## zinc(0001)/hexagonal gallium nitride (101̄0) stack
r2SCAN+rVV10 results
remark: this method failed a lab check: work of separation
work of separation: 1.32 J m-2

## a-Te₆₆Si₃₄
r2SCAN+rVV10 results
remark: a learned potential made the glass; this method failed its lab check; its conductivities tend to be low
Allen-Feldman thermal conductivity at 600 K: 0.122 W/m·K

## BaMg2AuIn (I4mm)
DFT (r2SCAN) results
partial DOS of Ba 5d states at EF per eV and Ba atom: 1.01
partial DOS of Au 5d states at EF per eV and Au atom: 0.061
partial DOS of In 5s states at EF per eV and In atom: 0.049
partial DOS of In 5p states at EF per eV and In atom: 1.42

## Hg₃PaS₂Cl₆ (C2/m, No. 12)
r2SCAN+rVV10 results
partial DOS of Hg 5d states at EF per eV and Hg atom: 0.004
partial DOS of Pa 6d states at EF per eV and Pa atom: 0.001
partial DOS of Pa 5f states at EF per eV and Pa atom: 2.90
partial DOS of S 3p states at EF per eV and S atom: 0.043
partial DOS of Cl 3p states at EF per eV and Cl atom: 0.003